When AgCaMg$_4$ (Pmma, orthorhombic) is calculated with r2SCAN, the unscreened plasma energy of free electrons is 5.08 eV, the least unscreened plasma energy over polarisations is 4.00 eV, the lowest plasmon is 9.76 eV, the plasmonic quality −ε1/ε2 at 633 nm is 1.2, the sunlight absorbed by an opaque piece is 21 % and the daylight through a 10 nm film is 27 %.

We ran r2SCAN on alpha-Fe2O3 (R-3c) and found that its shear modulus is 87 GPa and its Young's modulus is 230 GPa. When Fe2O3 (R-3c) is measured, the shear modulus is 91.04 GPa (α-Al2O3 type (trigonal), polycrystal, 298 K, resonance) and the Young's modulus is 275 GPa (hematite).

We ran r²SCAN+U+rVV10 on Cl$_7$SeTi$_3$ (P3, trigonal) and found that its site moments (Ti) is 0.82 μB and its site moments (Se) is -0.03 μB.

We ran r2SCAN on CaY$_2$ (Cmcm, orthorhombic) and found that its site moments (Ca) is 0.09 μB.

When HfS$_2$Sn (R$\bar{3}$m, rhombohedral) is calculated with HISS, the calculated band gap is 0.0 eV.

When Hf$_{10}$MnSb$_5$ (I422, tetragonal) is calculated with r2SCAN, the formation energy is -0.5 eV/atom.

We ran r2SCAN on CHf$_2$Ta (C2, monoclinic) and found that its volume is 17 Å³/atom.

When the (10-10) surface of Ti3Al (P63/mmc) (ending in TiAl over 2 Ti) is calculated with r2SCAN, the outer atoms move out from slab middle (Al) is -0.04 Å and the outer atoms move out from slab middle (Ti) is 0.00 Å.

We ran r²SCAN+rVV10 on PtSb$_2$Y$_5$ (Pnma, orthorhombic) and found that its net magnetic moment is 0.1 μB/atom.

When C17H18O (P-1) is calculated with r²SCAN + spin-orbit coupling, the valence spin splitting is 0.00 meV, the valence spin splitting coefficient α is 0.00 eV Å, the conduction spin splitting is 0.00 meV and the conduction spin splitting coefficient α is 0.00 eV Å.

When Cd$_\text{Sn}$ in Ge$_2$Mn$_3$Sn (P6/mmm, hexagonal) (1 of 6 replaced) is calculated with r2SCAN, the lattice constant a is 5.309 Å, the lattice constant c is 3.996 Å, the mean distance from the doped site to its 6 nearest neighbours is 2.678 Å and the change in volume per atom is 0.646 %.

We ran r2SCAN on GeIrU (Pnma, orthorhombic) and found that its shear modulus is 53.7 GPa, its Young's modulus is 145 GPa, its Poisson ratio is 0.34, its density is 14.6 g/cm³, its hydrostatic bulk modulus is 151 GPa and its universal anisotropy index is 0.24.